1. Ti2GeSi3 [Pmmn]: DFT (r2SCAN) thermal expansion at 300 K (a) 10.3 ppm/K, thermal expansion at 300 K (b) 7.6 ppm/K, thermal expansion at 300 K (c) 11.0 ppm/K
2. Tb2FeC4 [Ibam]: DFT (r2SCAN) thermal expansion at 300 K (a) 1.8 ppm/K, thermal expansion at 300 K (b) 12.4 ppm/K, thermal expansion at 300 K (c) 7.5 ppm/K